DFT results

crystal & symmetry & case & theory & remark & result \\
\hline
orthorhombic NiSi (011)/fluorite-type DyH2 (111) interface & - & - & r2SCAN+rVV10 & - & work of separation per unit area 2.29 J/m²; d_min (film–substrate) 1.78 Å; CPD 1.95 eV \\
Ba3Se2S & C2/c, monoclinic & at 300 K & r2SCAN+rVV10 & - & grain-interior phonon thermal conductivity parallel to a at 100 nm grain size 3.1 W m-1 K-1; single-grain lattice thermal conductivity κl (b axis, 100 nm grain) 2.8 W m-1 K-1; phonon thermal conductivity in the c direction inside one 100 nm grain 3.2 W m-1 K-1 \\
Pd (111) coating on orthorhombic perovskite-structured NaTaO3 (001) & - & - & r2SCAN+rVV10 & this method failed a lab check: a work of adhesion's change between two substrates & interface separation energy 1.00 J/m²; work of adhesion (capped at twice the metal surface energy) 0.996 J/m²; wetting angle θ 118 ° \\
Hg2YKF8 & Pmmm, orthorhombic & - & r²SCAN & - & electric field gradient Vzz at K 1.93 ×10²¹ V/m²; η of the EFG at K 0.57; magnitude of e²qQ/h at the K site 2.81 MHz; highest-frequency K NQR line 1.48 MHz; electric field gradient Vzz at Y 5.52 ×10²¹ V/m²; η of the EFG at Y 0.21 \\
Sn4AsTe7 & P-3m1 & - & r2SCAN+rVV10 & - & number of electrons in occupied 4p states per As atom 3.0; DOS-weighted average of E − EF over occupied As 4p states -3.88 eV; number of electrons in occupied 5s states per Te atom 1.8; DOS-weighted average of E − EF over occupied Te 5s states -11.17 eV; number of electrons in occupied 5p states per Te atom 4.2; DOS-weighted average of E − EF over occupied Te 5p states -2.72 eV \\
orthorhombic PbO (100)/trirutile Bi2MgO6 (101) interface & - & - & r2SCAN+rVV10 & - & work of separation per unit area 0.478 J/m²; d_min (film–substrate) 2.74 Å \\
SnCu2Ag & P4mm, tetragonal & - & WC & doubtful: it includes the strain energy of another functional's geometry & E_f 0.1 eV per atom \\
Na2Ca3Si6O16 & P-1 & O vacancy, site 2i at 0.28 1.0 0.98 & HSE06 & further charges may be stable & (2+/0) level relative to the valence band maximum 3.04 eV; (2+/0) level's depth below the conduction band minimum 3.04 eV \\